First-principles data

r²SCAN gives inverse spinel magnesium orthostannate [Imma, No. 74] a volume of the conventional unit cell of 322.6 Å³ and a number of atoms in the cell of 28.
MACE-MPA-0 (machine-learned potential) gives Ca2CuO2Cl2 [I4/mmm] a volume of the conventional unit cell (Z = 2) of 237.2 Å³ and a volume per atom of 16.94 Å³.
r²SCAN predicts that Hg$_2$Mg$_3$S$_5$ [R3m, No. 160] has a volume of the conventional unit cell (hexagonal axes, 30 atoms) of 719.6 Å³.
GGA-PBEsol gives O3-NaRhO$_2$ a volume of the conventional unit cell (hexagonal axes) of 128.6 Å³ and a number of formula units Z of 3.
r²SCAN predicts that lanthanum orthoniobate [P2$_1$, No. 4] has a volume of the conventional unit cell of 329.5 Å³, a number of atoms in the cell of 24 and a volume per atom of 13.73 Å³.
SevenNet-0 (machine-learned potential) predicts that Mg$_2$ZrTiO$_6$ [R3, No. 146] has a volume of the conventional unit cell (hexagonal axes) of 336.0 Å³ and a number of formula units Z of 3.
r²SCAN gives Li$_2$Al$_2$S$_3$Se [C2, No. 5] a volume of the conventional unit cell of 329.7 Å³, a number of formula units Z of 2 and a volume per atom of 20.60 Å³.
MACE-MPA-0 (machine-learned potential) predicts that TiMoCN [Pmm2, No. 25] has a volume of the conventional unit cell of 40.42 Å³ and a number of atoms in the cell of 4.
GGA-PBEsol predicts that Li$_3$AgBr$_4$ [Pm$\bar{3}$m, No. 221] has a volume of the conventional unit cell (8 atoms) of 169.5 Å³.
rev-vdW-DF2 predicts that SnV$_3$S$_5$Te$_3$ [P3m1, No. 156] has a volume of the conventional unit cell of 255.9 Å³, a number of formula units Z of 1 and a volume per atom of 21.33 Å³.
GGA-PBEsol predicts that Pt$_7$PdGeSi$_7$ [Pm, No. 6] has a volume of the conventional unit cell (Z = 1) of 240.2 Å³.
r²SCAN predicts that Mg$_2$V$_3$S$_5$ [C2/c, No. 15] has a volume of the conventional unit cell of 662.0 Å³ and a number of atoms in the cell of 40.
HSEsol gives Mg3CdTe4 [P-43m] a volume of the conventional unit cell of 266.2 Å³ and a number of atoms in the cell of 8.
WC predicts that KNa$_2$Cl$_3$ [Immm, No. 71] has a volume of the conventional unit cell (Z = 2) of 303.7 Å³.
HSE06+D3 predicts that Mg$_2$In$_2$Se$_5$ [P$\bar{3}$m1, No. 164] has a volume of the conventional unit cell (9 atoms) of 220.4 Å³.
GGA-PBEsol predicts that MnFe$_2$Ni$_9$ [Cmmm, No. 65] has a volume of the conventional unit cell (24 atoms) of 256.5 Å³.